Cs2NaVCl6 (Fm-3m, #225) was studied in r²SCAN+U+rVV10, where its constant-volume heat capacity at 50 K equals 101 J/(mol K), its constant-volume heat capacity at 100 K equals 174 J/(mol K), its constant-volume heat capacity at 200 K equals 223 J/(mol K), its constant-volume heat capacity at 298 K equals 237 J/(mol K), its constant-volume heat capacity at 600 K equals 246 J/(mol K) and its constant-volume heat capacity at 1000 K equals 248 J/(mol K).
Within r²SCAN+rVV10, La3CoTe (P63/m) is found to have a hull distance of 50 meV per atom, a cohesive energy of 4.76 eV/atom, a density of states at the Fermi energy of 0.63 per eV per atom, a band-structure Sommerfeld coefficient γ_band of 7.35 mJ/(mol K²), a calculated density of 6.99 g/cm^3 and a formation energy with SOC of -0.722 eV/atom.
Within PBEsol+DMFT, Hf3TiN (Pm-3m, #221) is found to have a γ of 14.985 mJ/(mol K²).
Pd14ZnAl (P4/mmm, #123) was studied in r²SCAN, where its hull distance equals 10 meV per atom, its cohesive energy equals 4.16 eV/atom, its density of states at the Fermi energy equals 1.12 per eV per atom, its band-structure Sommerfeld coefficient γ_band equals 42.4 mJ/(mol K²) and its calculated density equals 11.17 g/cm^3.